η-AuSn₄ (space group Ccce) was studied in DFT (PBEsol), where its unit cell volume equals 497.8 Å³ and its number of formula units Z equals 4.

Within r2SCAN meta-GGA, Ti₃Ta₄Ni₁₉Te₂ (space group P4̄m2) is found to have a volume of the unit cell of 380.2 Å³, a number of atoms in the cell of 28 and a volume per atom of 13.58 Å³.

MnIr₃ (space group P6̄m2) was studied in MACE-MPA-0 (machine-learned potential), where its unit cell volume (Z = 1) equals 55.19 Å³.

Within r2SCAN meta-GGA, ScMoFeB₂ (space group Cmmm) is found to have a unit cell volume of 224.0 Å³ and a number of atoms in the cell of 20.